First-principles data

BaHBrCl [Pm] / r²SCAN / conventional cell volume 217.4 Å³ / number of atoms in the cell 8
VPd$_{6}$In [P4/mmm] / r²SCAN / cell volume V (8 atoms) 121.8 Å³